First-principles data

| Formula | Space group | Case | Theory | Theoretical direct band gap [eV] |
|---|---|---|---|---|
| Na2ZrO3 (sodium zirconium oxide) | No. 15 | cell parameters taken from Na2TiO3 | r2SCAN | 4.564 |